Calculated properties

amorphous AlHfSiOxNy (Al:Hf:Si = 58:27:15, O:N = 50:50) by r²SCAN+rVV10 (remark: a learned potential made the glass) → vibrational entropy at 300 K 1.78 k_B per atom, zero-point energy 87.7 meV per atom
titanium niobium carbide Ti5NbC5 (No. 12) by PBEsol+DMFT at 600 K with a fixed double counting → magnetic-ion PDOS normalized to the total DOS at the poorer DMFT gap edge (0 when the gap is absent or determined by a wide band) 0.00 %, electronic heat capacity coefficient by DMFT 10.35 mJ/(mol K²)
Zr3Co7Ni2 intermetallic (No. 166) by r2SCAN → E above hull 37 meV per atom, cohesive energy of the solid 5.18 eV/atom, density of states at the Fermi energy 0.55 per eV per atom, unenhanced Sommerfeld coefficient γ 15.5 mJ/(mol K²), crystal density 8.34 g/cm³
ordered Sc1.5Ga0.5N (No. 194), element: Ga, at: M by r²SCAN, harmonic → r2SCAN ratio of the top to the bottom of the first phonon gap (1 if gapless) 1.06, zero-point vibrational energy (ZPVE) from the r2SCAN meta-GGA 57.5 meV per atom, r2SCAN phonon entropy S_ph(298 K) 64.5 J/(mol K), lowest phonon frequency at the M point (r2SCAN, negative if imaginary) 34 cm-1, r2SCAN Ga-projected mean phonon frequency ⟨ω⟩ 110 cm-1, ⟨F⟩_Ga (r²SCAN) 63 N/m